compound	space group	functional	modulus of rigidity (Hill average) [GPa]	polycrystalline Young's modulus (Hill) [GPa]	C11 [GPa]	C12 [GPa]	C13 [GPa]	C33 [GPa]
W₃Ta₃N₄	P4mm, #99	PET-OMat-S (machine-learned potential)	153.3	397.4	530.4	317.3	180.9	526.8